First-principles data

formula; space group; method; width of the hyperbolic region [eV]; mean interband ε″ (800–2500 nm)
Ti4CSb2N; P-3m1; r²SCAN; 0.00; 36
Ac2RhBr; R-3m; r2SCAN+rVV10; 0.00; 20
Hf3PtN; Cmcm; r²SCAN; 0.00; 30
ScMgRu4Ga2; P4/mmm; r²SCAN; 0.00; 35
Sc2PdIn8; P4/mmm; r²SCAN; 0.00; 44
SrAu2Al3; C2/m; r²SCAN; 0.00; 37
Ca2Pt4CuSi3; P-4m2; r²SCAN; 0.00; 34
Sr3Zn7Ga4; C2/m; r²SCAN; 0.00; 46
Nb3FeB7; Cmcm; r²SCAN; 0.00; 62
MgCu3Zn9; C2/m; r²SCAN; 0.00; 80
RhPd3Ge2; Pmc2_1; r²SCAN; 0.00; 36
Pd8Al2Se; C2/m; r²SCAN; 0.00; 34
La2PdZn3; Fmmm; r²SCAN; 0.00; 46
Sr2IrGa6; P-3m1; r²SCAN; 0.00; 51
Ca4RhPt; C2/c; r²SCAN; 0.00; 29
La2RuAg; P2/m; r²SCAN; 0.00; 27